Simulation summary

Crystal, Symmetry, Theory, Result
AuIn2 intermetallic, "I4/mcm, No. 140", HSE, conventional cell volume (12 atoms) 267.2 Å³; volume per atom 22.27 Å³
ordered SrHf0.5Zr0.5O3, "P4/mmm, No. 123", GGA-PBEsol, conventional cell volume (10 atoms) 139.3 Å³
Sr2Pd2Pb intermetallic, "C2/c, No. 15", r²SCAN, conventional cell volume 525.0 Å³; number of atoms in the cell 20
TaNbInC (tantalum niobium indium carbide), "P-3m1, No. 164", r²SCAN, conventional cell volume 128.2 Å³; number of formula units Z 2
CsTlCu2Cl4 (cesium thallium copper chloride), "I222, No. 23", GGA-PBEsol, conventional cell volume 473.6 Å³; number of formula units Z 2
ordered GaSe0.75S0.25, "P3m1, No. 156", r2SCAN+D3(BJ), conventional cell volume 379.7 Å³; number of atoms in the cell 16
Ru8Cu intermetallic, "P-3m1, No. 164", r²SCAN, conventional cell volume (18 atoms) 240.5 Å³
ZnPbSn2O6 (zinc lead tin oxide), "Cm, No. 8", PET-OMat-S (machine-learned potential), conventional cell volume 340.7 Å³; number of formula units Z 2
Pr4YPt2Bi intermetallic, "I4/mcm, No. 140", r²SCAN, conventional cell volume (Z = 4) 922.9 Å³
Rb3LuCl6 (rubidium lutetium chloride), "R-3, No. 148", PET-OMat-S+D3(BJ) (machine-learned potential), conventional cell volume (hexagonal axes) 1012 Å³; number of atoms in the cell 30
PbMgO3, R-3, r²SCAN, "conventional cell volume (hexagonal axes, 30 atoms) 365.7 Å³"
K2HgO2, I4/mmm, GGA-PBEsol, conventional cell volume 211.3 Å³; number of atoms in the cell 10